Computed values

When stannite Cu₂HgSnTe₄ is calculated with r2SCAN+rVV10, the Cu 3d orbital occupancy per atom is 9.8, the mean energy of the filled copper 3d states measured from the Fermi level is -2.46 eV, the Hg 5d orbital occupancy per atom is 10, the mean energy of the filled mercury 5d states measured from the Fermi level is -7.43 eV, the Sn 5s orbital occupancy per atom is 1.4 and the mean energy of the filled tin 5s states measured from the Fermi level is -8.37 eV. We ran r²SCAN on AgZn<sub>4</sub>Al (C2/c) and found that its Ag 4d projected DOS at the Fermi level (states/eV per Ag atom) is 0.034, its Zn 3d projected DOS at the Fermi level (states/eV per Zn atom) is 0.006 and its Al 3p projected DOS at the Fermi level (states/eV per Al atom) is 0.28. When FeAu<sub>2</sub> (C2/m) is calculated with r²SCAN, the largest sphere-integrated spin magnetisation is 3.14 μB. We ran r2SCAN with HSE06 band edges on Al on Zn's site in wurtzite ZnS (P63mc) (in the growth that favours it most) and found that its defect formation energy ΔH<sub>D</sub>,q (q = +1, E<sub>F</sub> = E<sub>V</sub>) is -1.97 eV, its defect formation energy ΔH<sub>D</sub>,q (q = 0, E<sub>F</sub> = E<sub>V</sub>) is 1.43 eV and its defect formation energy ΔH<sub>D</sub>,q (q = -1, E<sub>F</sub> = E<sub>V</sub>) is 5.13 eV. When CsCl-type RhIn (Pm-3m) (-0.8% biaxial strain in the (110) plane) is calculated with HISS, the calculated band gap is 0.00 eV. We ran r²SCAN on CaPt<sub>3</sub>Cu<sub>2</sub> (P6/mmm) and found that its volume is 16.9 A^3/atom. When AuRhTe<sub>2</sub> (R-3m) is calculated with r2SCAN+rVV10, the Au 5d orbital occupancy per atom is 9.7, the mean energy of the filled gold 5d states measured from the Fermi level is -3.81 eV, the Rh 4d orbital occupancy per atom is 8.3, the mean energy of the filled rhodium 4d states measured from the Fermi level is -3.10 eV, the Te 5s orbital occupancy per atom is 1.8 and the mean energy of the filled tellurium 5s states measured from the Fermi level is -12.18 eV. We ran r2SCAN shifted to the HSE06 gap on SrSbO<sub>3</sub> (P2<sub>1</sub>/c) and found that its calculated absorption onset relative to the band gap is 0.86 eV, its E<sub>onset</sub> (direct absorption, α = 10/μm) is 2.93 eV, its 589 nm absorption coefficient due to k-conserving transitions is 0.00 per μm and its ideal solar conversion efficiency of a 0.5 micron thick PV cell without phonon-assisted absorption is 4.0 %. We ran r²SCAN on IrPdGe<sub>2</sub> (P2<sub>1</sub>/m) and found that its reflectance dip wavelength is 620 nm and its reflectivity at the dip is 45 %. We ran r2SCAN+rVV10 on cubic NiSi<sub>2</sub> (110) grown on hexagonal AlN (11-20) (remark: this method failed a lab check: work of separation) and found that its separation work is 1.80 J/m^2. When Ta<sub>4</sub>Fe<sub>2</sub>N (Fd-3m) is calculated with r²SCAN, the volume is 14.0 A^3/atom. We ran rev-vdW-DF2 on SbS2 (C2/m) (-1.5% biaxial strain in the (001) plane) and found that its harmonic average of the effective mass of holes over crystal directions is 0.316 m_e, its strain energy is 3.325 meV atom⁻¹ and its average in-plane normal stress (+ tensile, − compressive) is -1.487 GPa. We ran MACE-MPA-0 (machine-learned potential) on MoNi2 (Cmcm) (on the lattice of MoRh2) and found that its lowest optical phonon frequency at Γ (imaginary shown as negative) is 75.71 cm⁻¹. We ran r2SCAN+rVV10 with HSE06 band edges on a tetragonal MgF<sub>2</sub> (101)/tetragonal CuGaTe<sub>2</sub> (110) heterostructure and found that its barrier height for holes going from MgF<sub>2</sub> to CuGaTe<sub>2</sub> is -5.79 eV and its barrier height for electrons going from CuGaTe<sub>2</sub> to MgF<sub>2</sub> is 2.64 eV. When C<sub>19</sub>H<sub>16</sub>F<sub>4</sub>O (P-1) is calculated with r2SCAN+rVV10, the volume is 9.5 A^3/atom. When CaMg (Pm-3m) is calculated with r²SCAN, the mean Bader basin volume V<sub>Bader</sub> of Ca is 18.4 Å^3 and the mean Bader basin volume V<sub>Bader</sub> of Mg is 44.3 Å^3. We ran r2SCAN+rVV10 on Sr11InSb9 (Iba2) and found that its electron DOS effective mass is 3.2 m_e, its effective conduction band density of states (300 K) is 1.4e+20 cm⁻³, its ΔE to next CB is 0.00 eV, its m<sub>h</sub>* is 0.42 m_e, its effective hole mass for density of states calculations is 0.52 m_e and its effective valence band density of states (300 K) is 9.4e+18 cm⁻³. We ran GGA-PBEsol on Ba2Ag5BiSe6 (C2/m) and found that its shear sound speed (polycrystalline) is 1.639 km s⁻¹ and its Debye temperature derived from elastic moduli is 187.4 K. When Cu<sub>5</sub>Al<sub>2</sub>Te<sub>7</sub> (C2) is calculated with r2SCAN+rVV10, the ⟨q<sub>Bader</sub>⟩(Cu) is 0.22 e, the ⟨q<sub>Bader</sub>⟩(Al) is 1.94 e and the ⟨q<sub>Bader</sub>⟩(Te) is -0.71 e. When KBiGeTe<sub>3</sub> (P3m1) is calculated with r2SCAN+rVV10, the modulus of the bismuth nuclear quadrupole coupling e²Qq/h is 43.0 MHz, the frequency of the uppermost Bi NQR line is 7.16 MHz, the V<sub>zz</sub>(Ge) is -0.34 ×10²¹ V/m², the (V<sub>xx</sub> − V<sub>yy</sub>)/V<sub>zz</sub> at the Ge site is 0.00, the modulus of the germanium nuclear quadrupole coupling e²Qq/h is 1.61 MHz and the frequency of the uppermost Ge NQR line is 0.269 MHz. We ran r²SCAN on MnPd12Au5 (C2/m) and found that its minimum manganese–palladium bond distance d<sub>min</sub> is 2.76 Å, its closest Pd–Pd contact distance is 2.76 Å, its minimum manganese–gold bond distance d<sub>min</sub> is 2.77 Å and its minimum palladium–gold bond distance d<sub>min</sub> is 2.78 Å. When Sb<sub>4</sub>MnSe<sub>8</sub> (R-3m) (+2.4% biaxial strain in the (0001) plane, other dimensions held) is calculated with r²SCAN, the magnetic moment per atom is 0.31 μB/atom. When SrCa<sub>4</sub>Pd<sub>5</sub> (P4/mmm) is calculated with r²SCAN, the ε<sub>2</sub>^inter(3 eV) is 5.4 and the ε<sub>2</sub>^inter(5 eV) is 3.6. When Sr2Ca4TeSeS4 (C2) is calculated with mTASK (remark: doubtful), the effective mass of electrons is 0.44 m_e.